In2GeTe (I-42d) / r²SCAN+rVV10 / unit cell volume: 515.0 Å³ / number of formula units Z: 4
In4P3Bi (I-42m) / PET-OMAD-S (machine-learned potential) / unit cell volume (Z = 2): 447.9 Å³
NaZnF3 (Im-3) / r2SCAN meta-GGA / unit cell volume: 475.6 Å³ / number of atoms in the cell: 40
MnRhGe (P63/mmc) / r2SCAN meta-GGA / unit cell volume (Z = 2): 86.34 Å³
ZrSnS4 (Cmmm) / PET-OMat-S (machine-learned potential) / unit cell volume (Z = 2): 284.2 Å³
Ta2Se5 (Cmmm) / optB86b-vdW / unit cell volume (14 atoms): 394.4 Å³ / volume per atom: 28.17 Å³
La2Zn5Sn3 (P-4m2) / SOGGA / unit cell volume (Z = 1): 217.2 Å³ / volume per atom: 21.72 Å³
Mn5FeGe2 (P-4m2) / r2SCAN meta-GGA / unit cell volume (Z = 1): 104.5 Å³ / volume per atom: 13.06 Å³
Sn5Ge10Si (P3m1) / r2SCAN meta-GGA / unit cell volume: 421.3 Å³ / number of formula units Z: 1
CdGe2Br6 (C2/m) / rVV10 / unit cell volume (Z = 2): 538.5 Å³
BaPdAgGa (R3m) / MS1 / unit cell volume (hexagonal axes): 301.0 Å³ / number of atoms in the cell: 12
MgSeO4 (magnesium selenate) (Cmcm) / optB86b-vdW / unit cell volume (24 atoms): 293.5 Å³
TiIrRh2 (P4/mmm) / PET-MAD-S 1.6 (machine-learned potential) / unit cell volume (4 atoms): 56.35 Å³ / volume per atom: 14.09 Å³
Cd2SiGePAs3 (P1) / vdW-DF3-opt2 / unit cell volume: 194.0 Å³ / number of formula units Z: 1 / volume per atom: 24.25 Å³
KCu2O3 (Cmmm) / r2SCAN meta-GGA / unit cell volume: 174.6 Å³ / number of atoms in the cell: 12 / volume per atom: 14.55 Å³
KBaP7 (P21/m) / r²SCAN+rVV10 / unit cell volume (18 atoms): 534.8 Å³
Ti8V (I4/mmm) / MACE-MPA-0 (machine-learned potential) / unit cell volume: 298.3 Å³ / number of formula units Z: 2 / volume per atom: 16.57 Å³
inyoite (CaB3O3(OH)5·4H2O) / B3LYP / unit cell volume: 1030 Å³ / number of formula units Z: 4
K2Ta4V2O13 (C2/m) / PBE+U / unit cell volume (42 atoms): 607.7 Å³
Tl3ZnF5 (P1) / r2SCAN meta-GGA / unit cell volume: 168.9 Å³ / number of formula units Z: 1
cubic strontium titanate / GGA-PBE / unit cell volume (5 atoms): 61.08 Å³ / volume per atom: 12.22 Å³
YLu2Cu3 (P4/mmm) / SevenNet-l3i5 (machine-learned potential) / unit cell volume: 119.5 Å³ / number of atoms in the cell: 6
NbVFeAl5 (I4mm) / r2SCAN meta-GGA / unit cell volume (Z = 2): 234.9 Å³
Ag5IO6 (silver orthoperiodate) (R-3c) / optB86b-vdW / unit cell volume (hexagonal axes): 985.7 Å³ / number of formula units Z: 6 / volume per atom: 13.69 Å³